{"compound": "Fe7Pd", "space_group": "I4/mmm", "method": "DFT (PBEsol)", "C44 [GPa]": 113.0, "ν_VRH": 0.302, "polycrystalline longitudinal sound velocity [km/s]": 5.684, "polycrystalline shear wave velocity [km/s]": 3.028, "Debye temperature Θ_D from the average sound velocity [K]": 443.2}
{"compound": "Li2CdTl", "space_group": "F-43m", "method": "DFT (PBEsol)", "C44 [GPa]": 37.64, "ν_VRH": 0.290}
{"compound": "Ta4CrC4", "space_group": "I4/m", "method": "MACE-MPA-0 (machine-learned potential)", "C44 [GPa]": 147.7, "ν_VRH": 0.253, "polycrystalline longitudinal sound velocity [km/s]": 5.931, "polycrystalline shear wave velocity [km/s]": 3.411, "Debye temperature Θ_D from the average sound velocity [K]": 497.4}
{"compound": "MgTl2SiTe4", "space_group": "I-42m", "method": "hybrid DFT (HSE06)", "C44 [GPa]": 9.91, "ν_VRH": 0.285, "polycrystalline longitudinal sound velocity [km/s]": 2.389, "polycrystalline shear wave velocity [km/s]": 1.309, "Debye temperature Θ_D from the average sound velocity [K]": 136.4}
{"compound": "HfAg4Zn5", "space_group": "P4/mmm", "method": "PET-MAD-S 1.6 (machine-learned potential)", "C44 [GPa]": 64.83, "ν_VRH": 0.367, "polycrystalline longitudinal sound velocity [km/s]": 3.664, "polycrystalline shear wave velocity [km/s]": 1.681, "Debye temperature Θ_D from the average sound velocity [K]": 224.0}